First-principles data

Q: What does diffusion Monte Carlo on cohesion (with LDA's fixed nodes, against r2SCAN) give for Rb<sub>2</sub>Sr(SeO<sub>4</sub>)<sub>2</sub> (#166)?
A: The correction by diffusion Monte Carlo to the cohesive energy is -0.02 eV per atom.

Q: What does diffusion Monte Carlo on cohesion (with LDA's fixed nodes, against r2SCAN) give for YAP (YAlO<sub>3</sub>)?
A: The correction by diffusion Monte Carlo to the cohesive energy is 0.01 eV per atom.